First-principles data

Calculations on monoclinic Al8N4P2SbAs in Pm with TM (remark: doubtful: it includes the strain energy of another functional's geometry) yield a mixing enthalpy with respect to R3m Al4N2PAs and R3m Al4N2PSb of 43.97 meV per atom.